Simulation summary

* MgCdSSe in Pm, (010)-oriented surface, 14.6 Å thick film: HSE12 surface ionization potential (IP) 6.84 eV
* Sn2SbTe2 in R3m, temperature: 300, bands: hse06, carriers: electrons, doping: 19: perturbation theory (r2SCAN) ε_inf specified in the AMSET settings 49.3
* NiCr2O4 in Fd-3m: B3LYP calculated bandgap energy 3.41 eV [observed: optical gap = 1.8 eV (spinel, ceramic, 298 K, UV-Vis absorption)]
* Zr6BBi2 in P-62m: r²SCAN density of states at the Fermi energy 0.32 per eV per atom
* Lu3ScV4Ge4 in P4mm: r²SCAN ρ_calc 7.81 g/cm3, signed distance to the hull of all other phases (positive above) 4 meV/atom, atomization energy per atom 4.95 eV per atom, DOS(EF) 0.34 per eV per atom
* Ti11O14 in P-1: r2SCAN+U average net Bader charge per Ti atom 1.81 e, average net Bader charge per O atom -1.42 e
* AgHg2AlTe4 in I-42m, hydrogen at an interstitial site: the study of a defect (r2SCAN, against HSE06's band edges) defect formation energy for a midgap Fermi level, minimized over the allowed atomic chemical potentials 1.40 eV
* CsSnMoF6 in Imma: r2SCAN+U magnetic moment 0.00 μ_B/atom
* MgGa6Sn in P4/mmm: r²SCAN mean Bader atomic volume of magnesium 6.3 Å^3, mean Bader atomic volume of gallium 20.7 Å^3, mean Bader atomic volume of tin 23.4 Å^3
* Zn4TiO5 in P63/mmc: r2SCAN+U magnetic moment 0.00 μ_B/atom
* YGa2 in P6/mmm: SevenNet-0 (machine-learned potential) elastic stiffness coefficient c44 17.36 GPa, ν_VRH 0.373, longitudinal sound speed in the polycrystalline material 4.180 km s⁻¹, isotropic aggregate VS 1.879 km s⁻¹, Debye temperature (elastic) 228.1 K
* CaZr(BO3)2 in R-3, at 600 K: r²SCAN third-order anharmonic force in classically sampled thermal configurations as a percent of the harmonic force 20, 4ph percentage of the scattering rate of heat-carrying modes 12, off-diagonal contribution to lattice thermal conductivity in percent 14
* Pt2Cu5Ni in I4/mmm, (100)-plane biaxial strain: +1%: EAM (force field) wavenumber of the lowest-lying optical phonon at the Brillouin zone centre (negative if imaginary) 58.48 cm^-1
* Heusler LuPd2In: r²SCAN unscreened Drude plasma energy 6.31 eV, lowest plasmon frequency 12.22 eV, plasmonic figure of merit −ε′/ε″ at 633 nm 1.6, solar absorptance αs (opaque) 32 %, T_vis of a 10 nm film 56 %, ⟨ε2^inter⟩ (800–2500 nm) 25
* Ti4Mo in I4/m: HSE03 electronic DOS in a window of about ±0.2 eV centered on the Fermi energy 1.213 states/eV per atom
* amorphous Ta40Ba31Ti17Ge12 oxide: r2SCAN+rVV10 (remark: a learned potential made the glass) density d 6.15 g/cm3
* K2Ag2NpSe4 in C2/m: r2SCAN+rVV10 shifted to the HSE06 gap refractive index n for 589 nm light polarised normal to (001) 2.58, n (λ = 589 nm, E at 10° to b) 2.87, RI at 589 nm (vibration direction 10° from a) 3.07
* Nb5Ir7 in Pmm2, (001)-plane biaxial strain: +3.6%: r²SCAN average volume per atom 16.1 Å³/atom
* LiTlSn2Br6 in R3: r2SCAN with spin–orbit coupling SOC-induced valence-band spin splitting 0.00 meV, coefficient α of the SOC-induced valence-band spin splitting 0.12 eV Å, conduction band spin-splitting energy 220 meV, conduction band spin splitting parameter αc 0.90 eV Å
* Tl3HoEr2Te6 in C2/m: r2SCAN+rVV10 electron effective mass along a 0.37 m_0, electron effective mass along b 0.38 m_0, electron effective mass perpendicular to the ab plane 3.8 m_0
* SrAgP in P63/mmc, electrons: r2SCAN with spin–orbit coupling (remark: The undoped crystal's own electrons and holes change the coefficient by 10 μV/K or more up to 10¹⁸ per cm³ at 600 K and up to 10¹⁹ at 900 K, and the second set's often at heavier doping and lower temperature too. Those values, of which some even have their sign reversed, hang on the gap, and on giving electrons and holes the same relaxation time. r2SCAN usually makes a gap too narrow. HSE06 gives these bands a gap of 0.89 eV) Seebeck coefficient at 600 K and a carrier concentration of 1e+18 cm⁻³ -566 μV/K, Seebeck coefficient at 600 K and a carrier concentration of 1e+19 cm⁻³ -536 μV/K, Seebeck coefficient at 600 K and a carrier concentration of 1e+20 cm⁻³ -343 μV/K, Seebeck coefficient at 600 K and a carrier concentration of 1e+21 cm⁻³ -163 μV/K
* Al2SbAs in P4/mmm, +2.4% uniaxial strain along [110]: WC electronic DOS in a window of about ±0.2 eV centered on the Fermi energy 0.516 states/eV per atom, average vF 6.272 10⁵ m/s, uniaxial tensile stress (negative in compression) 2.872 GPa
* Y6Ni2Ge in Immm: r²SCAN saturation magnetization 0.007 T, degree of spin polarisation at the Fermi energy 0.0 %
* Eu3(BO3)2F3 in C2/c: r²SCAN saturation magnetization 1.27 T
* YAg2Sb2 in Cmcm: r²SCAN number of electrons in occupied 4d states per Y atom 2.2, occupied Y 4d band center relative to the Fermi level -2.66 eV, number of electrons in occupied 4d states per Ag atom 9.9, occupied Ag 4d band center relative to the Fermi level -4.82 eV, number of electrons in occupied 5s states per Sb atom 1.6, occupied Sb 5s band center relative to the Fermi level -9.49 eV
* Cd2TeO5 in Cmcm: r²SCAN calculated lowest direct bandgap 1.27 eV
* RbSrNbS4 in P21/m: r2SCAN+rVV10 mean Bader atomic volume of rubidium 28.5 Å^3, mean Bader atomic volume of strontium 19.3 Å^3, mean Bader atomic volume of niobium 14.0 Å^3, mean Bader atomic volume of sulfur 35.5 Å^3
* SrLaPd2Ge4 in Amm2: r²SCAN absorption cross section per unit volume of a small sphere in water from 400 to 700 nm 20 μm²/μm³, absorption cross section per unit volume of a small sphere in water from 700 to 1350 nm 7.9 μm²/μm³
* W2MoAl8 in C2/m: r²SCAN density of states at the Fermi energy 0.052 per eV per atom
* Ni4Rh3B4 in Immm: r²SCAN shortest Ni–B distance 2.00 Å, shortest Rh–B distance 2.19 Å
* Ba3Al11 in Immm: r²SCAN plasma frequency 3.68 eV, rms Fermi velocity ⟨v_F²⟩^(1/2) 5.45 ×10⁵ m/s, ρλ 21.4 ×10⁻¹⁶ Ω m², lowest free-carrier plasma energy 3.19 eV, maximum plasma energy ħω_p 4.27 eV, ρλ product along the best axis 17.7 ×10⁻¹⁶ Ω m²
* HfFe2Al10 in Cmcm: r²SCAN reflectivity (450 nm) 57 %, reflectivity (550 nm) 57 %, reflectivity (633 nm) 57 %, reflectivity (650 nm) 57 %